Calculated properties

| Formula | Space group | Theory | Result |
|---|---|---|---|
| TiMoPt2 | Cmcm | r2SCAN, harmonic | ratio of the lowest phonon gap's upper edge to its lower (1 if there is no gap) by r2SCAN 1; zero-point energy by r2SCAN 30.8 meV per atom; vibrational entropy at 298 K by r2SCAN 132.0 J/(mol K) |
| Li2Ni19Si6O32 | C2/m | harmonic phonons (r2SCAN, with PBEsol+U's Born charges) | ratio of the lowest phonon gap's upper edge to its lower (1 if there is no gap) by r2SCAN 1.11; zero-point energy by r2SCAN 75.0 meV per atom; vibrational entropy at 298 K by r2SCAN 914 J/(mol K); harmonic heat capacity at 298 K by r2SCAN 1068 J/(mol K) |